Computed values

r2SCAN predicts that NaInCr₂O₈·2H₂O [C2/m] has a ΔE(VB1–VB2) of 0.06 eV.

r2SCAN predicts that strontium zirconium oxide [R3̄c] has a ΔE(VB1–VB2) of 0.10 eV.

r2SCAN+rVV10 predicts that LiTl4I5 [R-3m] has a ΔE(VB1–VB2) of 0.42 eV.

r2SCAN predicts that KMg₃Pd(AsO₄)₃ [C2/c] has a ΔE(VB1–VB2) of 0.53 eV.

r2SCAN predicts that Ga₃BN₄ [Cm] has a ΔE(VB1–VB2) of 0.13 eV.

r2SCAN+rVV10 gives RbAgBrCl [Cmcm] a ΔE(VB1–VB2) of 0.00 eV.

r2SCAN+rVV10 predicts that CsLaZn₂Cl₈ [R3̄] has a ΔE(VB1–VB2) of 0.00 eV.

r2SCAN+rVV10 gives TaClF₈ [Pcca] a ΔE(VB1–VB2) of 0.00 eV.

r2SCAN+rVV10 gives C₁₂H₁₂N₂Te₂ [P1̄] a ΔE(VB1–VB2) of 1.29 eV.

r2SCAN gives LiNdTiO₄ [P4/nmm] a ΔE(VB1–VB2) of 0.00 eV.

r2SCAN gives LaGaF [R3̄m] a ΔE(VB1–VB2) of 0.00 eV.

r2SCAN+rVV10 predicts that Bi₂MgS₄ [R3̄m] has a ΔE(VB1–VB2) of 0.70 eV.

r2SCAN+rVV10 predicts that DyOI [P4/nmm] has a ΔE(VB1–VB2) of 0.00 eV.

r2SCAN gives Cs₂ThF₆ [Immm] a ΔE(VB1–VB2) of 0.01 eV.

r2SCAN+rVV10 gives Fr₂KDyCl₆ [Fm3̄m] a ΔE(VB1–VB2) of 0.00 eV.

r2SCAN gives BaPdF4 [I4/mcm] a ΔE(VB1–VB2) of 0.00 eV.